First-principles data

Calculations on C18H14O4S3 (space group P21, #4) with r²SCAN+rVV10 yield a S 3p electron count per atom (filled states) of 2.4 and a normalized first moment of the occupied S 3p projected density of states about the VBM of -4.96 eV. Calculations on MnZr3Se6 (space group R-3, #148) with DFT (r2SCAN) yield a Mn 3d electron count per atom (filled states) of 5.4, a band center ε_3d − E_F of occupied Mn states of -3.62 eV, a Zr 4d electron count per atom (filled states) of 2.8, a Se 4p electron count per atom (filled states) of 4.6 and a band center ε_4p − E_F of occupied Se states of -3.83 eV. Calculations on Sr2Co4GaSi3 (space group P4mm, #99) with DFT (r2SCAN) yield a Co 3d electron count per atom (filled states) of 8.1, a band center ε_3d − E_F of occupied Co states of -1.83 eV, a Ga 4s electron count per atom (filled states) of 1.4, a band center ε_4s − E_F of occupied Ga states of -6.43 eV, a Ga 4p electron count per atom (filled states) of 2.5 and a band center ε_4p − E_F of occupied Ga states of -2.37 eV. With DFT (r2SCAN), we obtain for Ca2Al3Si4 (space group Cmc21, #36) an Al 3p electron count per atom (filled states) of 2.2, a band center ε_3p − E_F of occupied Al states of -4.24 eV, a Si 3p electron count per atom (filled states) of 3.0 and a band center ε_3p − E_F of occupied Si states of -3.99 eV. Calculations on CdInBr3 (space group Pnma, #62) with r²SCAN+rVV10 yield a Cd 4d electron count per atom (filled states) of 10, a normalized first moment of the occupied Cd 4d projected density of states about the VBM of -8.35 eV, an In 5s electron count per atom (filled states) of 1.9, a normalized first moment of the occupied In 5s projected density of states about the VBM of -2.54 eV, an In 5p electron count per atom (filled states) of 0.9 and a Br 4p electron count per atom (filled states) of 5.5. Calculations on Ti8Bi2Te (space group C2/m, #12) with DFT (r2SCAN) yield a Te 5s electron count per atom (filled states) of 1.7, a band center ε_5s − E_F of occupied Te states of -13.29 eV, a Te 5p electron count per atom (filled states) of 4.3 and a band center ε_5p − E_F of occupied Te states of -5.22 eV. With r²SCAN+U, we obtain for La2MgWO6 (space group P-1, #2) a La 5d electron count per atom (filled states) of 1.2, a normalized first moment of the occupied La 5d projected density of states about the VBM of -4.63 eV, a La 4f electron count per atom (filled states) of 0.2, a normalized first moment of the occupied La 4f projected density of states about the VBM of -3.66 eV, a W 5d electron count per atom (filled states) of 3.5 and a normalized first moment of the occupied W 5d projected density of states about the VBM of -4.04 eV. With DFT (r2SCAN), we obtain for Zn2PbAs2 (space group P-3m1, #164) a Zn 3d electron count per atom (filled states) of 10, a band center ε_3d − E_F of occupied Zn states of -7.82 eV, a Pb 6s electron count per atom (filled states) of 1.9, a band center ε_6s − E_F of occupied Pb states of -8.31 eV, a Pb 6p electron count per atom (filled states) of 1.7 and an As 4s electron count per atom (filled states) of 1.8. With DFT (r2SCAN), we obtain for La2Pt3AlSi4 (space group P-4m2) an Al 3p electron count per atom (filled states) of 2.1, a band center ε_3p − E_F of occupied Al states of -4.54 eV, a Si 3p electron count per atom (filled states) of 2.8 and a band center ε_3p − E_F of occupied Si states of -3.86 eV. Calculations on Ca2Y (space group Cmcm, #63) with DFT (r2SCAN) yield an Y 4d electron count per atom (filled states) of 2.2 and a band center ε_4d − E_F of occupied Y states of -0.69 eV. Calculations on Ce2RhIn8 (space group P4/mmm, #123) with DFT (r2SCAN) yield a Ce 5d electron count per atom (filled states) of 2.6, a band center ε_5d − E_F of occupied Ce states of -2.24 eV, a Ce 4f electron count per atom (filled states) of 1.1, a band center ε_4f − E_F of occupied Ce states of -0.44 eV, a Rh 4d electron count per atom (filled states) of 8.4 and a band center ε_4d − E_F of occupied Rh states of -2.39 eV. Calculations on La7ScAl8O24 (space group Pm-3m, #221) with DFT (r2SCAN) yield a La 5d electron count per atom (filled states) of 1.1, a normalized first moment of the occupied La 5d projected density of states about the VBM of -2.76 eV, a La 4f electron count per atom (filled states) of 0.2, a normalized first moment of the occupied La 4f projected density of states about the VBM of -1.72 eV, a Sc 3d electron count per atom (filled states) of 1.1 and a normalized first moment of the occupied Sc 3d projected density of states about the VBM of -2.22 eV. Calculations on Li8FeO6 (space group P-1, #2) with r²SCAN+U yield a Fe 3d electron count per atom (filled states) of 5.7, a normalized first moment of the occupied Fe 3d projected density of states about the VBM of -5.45 eV, an O 2p electron count per atom (filled states) of 5.3 and a normalized first moment of the occupied O 2p projected density of states about the VBM of -1.91 eV. Calculations on MgZn2V3O8 (space group C2/m, #12) with r²SCAN+U yield a Zn 3d electron count per atom (filled states) of 9.9, a normalized first moment of the occupied Zn 3d projected density of states about the VBM of -5.92 eV, a V 3d electron count per atom (filled states) of 3.0, a normalized first moment of the occupied V 3d projected density of states about the VBM of -2.93 eV, an O 2p electron count per atom (filled states) of 5.2 and a normalized first moment of the occupied O 2p projected density of states about the VBM of -4.41 eV. Calculations on Ba4BiAsI2 (space group P2/m, #10) with r²SCAN+rVV10 yield a Ba 5p electron count per atom (filled states) of 6.0, a normalized first moment of the occupied Ba 5p projected density of states about the VBM of -13.41 eV, a Bi 6s electron count per atom (filled states) of 1.8, a normalized first moment of the occupied Bi 6s projected density of states about the VBM of -9.05 eV, a Bi 6p electron count per atom (filled states) of 5.0 and a normalized first moment of the occupied Bi 6p projected density of states about the VBM of -0.54 eV. Calculations on Cs3Rb2ReO6 (space group C2/m) with DFT (r2SCAN) yield an O 2p electron count per atom (filled states) of 5.1 and a normalized first moment of the occupied O 2p projected density of states about the VBM of -1.59 eV.